DFT results

According to HSE06, monoclinic Ba₂HfTe₄ in P2₁/m, no. 11 has a calculated energy gap of 2.1 eV.
According to r2SCAN, rhombohedral Sr₃AgPtO₆ in R-3c, no. 167 has a calculated energy gap of 0.0 eV.
At the HSE06 level, Rb2PdF5 in P4/mmm (at 7.5 GPa) shows a calculated energy gap of 0.0 eV.
At the r2SCAN level, MgNiIr2B in P4/mmm shows a calculated energy gap of 0.0 eV.
According to HSE06, tetragonal ScSnN₂ in P4/mmm, no. 123 has a calculated energy gap of 0.0 eV.
At the HSE06 level, monoclinic Ca₅MgCl₁₂ in C2/m, no. 12 shows a calculated energy gap of 6.7 eV.
At the HSE12 level, Mn2PtGe in P4/mmm (-3.6% uniaxial strain along [100], other dimensions held) shows a calculated energy gap of 0.0 eV.
According to HSE06, triclinic Ca₄MnFe₃Si₁₀O₃₀ in P1, no. 1 has a calculated energy gap of 2.2 eV.